DFT results

Compound	Space group	Functional	Calculated band gap with SOC [eV]
ZnGa3Sn	P2_1/m, No. 11	r²SCAN	0.00
Mg2Ir2Al	P4/mbm, No. 127	r²SCAN	0.00
La2SiTe	P4/mmm	HSE06	0.00
Ni3Pt4B2	C2/m, No. 12	r²SCAN	0.00